Calculated properties

crystal & symmetry & case & method & remark & result \\
\hline
C$_{12}$H$_{10}$Cu$_3$N$_{36}$O$_2$ & P$\bar{1}$, No. 2 & - & r2SCAN+rVV10 & - & saturation magnetization 0.019 T \\
Ba$_3$AuP & P2$_1$/m, No. 11 & - & r2SCAN+rVV10 & - & plasma frequency ω$_p$ 1.51 eV; v$_F$,rms 2.61 ×10⁵ m/s; ρ$_0$ × λ 61.8 ×10⁻¹⁶ Ω m²; minimum plasma frequency 1.35 eV; maximum Drude plasma frequency 1.64 eV; resistivity–mean free path product along the best axis 53.1 ×10⁻¹⁶ Ω m² \\
Hg8S7Se & P3m1 & - & PBEsol & - & C$_{44}$ 13.07 GPa; polycrystalline Poisson's ratio ν (Hill average) 0.379; polycrystalline longitudinal elastic wave velocity v$_l$ 3.213 km/s; polycrystalline transverse sound velocity 1.418 km/s; Debye temperature Θ$_D$ from the average sound velocity 161.3 K \\
PbFCl-type SrClF & - & F$_{i}$ defect & r2SCAN with HSE06 band edges & further charges may be stable & ZPL position for electron capture by a center of charge 0 5.38 eV; reorganization energy for electron capture by the q = 0 defect 1.41 eV; mean phonon energy of the q → q − 1 electron-capture transition with q = 0 29 meV; lower limit on the Huang–Rhys factor for electron capture by a center of charge 0 49.1; classical ΔE$_b$ for nonradiative electron capture at charge 0 2.78 eV; emission peak energy for radiative electron capture in charge state 0 3.96 eV \\